{"formula": "CdHgS2", "sg": "P3m1", "case": "-3.6% biaxial strain in the (10-10) plane, other dimensions held", "xc": "DFT (PBE)", "energy relative to the unstrained cell [meV/atom]": 27.47, "mean in-plane stress, positive in tension [GPa]": -4.855}